First-principles data

DFT-HSE06 run on tetragonal CdO4RuSr (space group No. 107) (remark: doubtful; another spin order may be lower) finished: total magnetic moment per formula unit = 2.00 μB
MVS run on triclinic Cl4CrF2W (space group No. 2) (remark: another spin order may be lower) finished: total magnetic moment per formula unit = 1.32 μB
r2SCAN+rVV10 run on tetragonal AsKSnTe (space group No. 127) finished: total magnetic moment per formula unit = 0.00 μB
v2-sregTM run on orthorhombic CoIr2W (space group No. 40) (remark: another spin order may be lower) finished: total magnetic moment per formula unit = 0.93 μB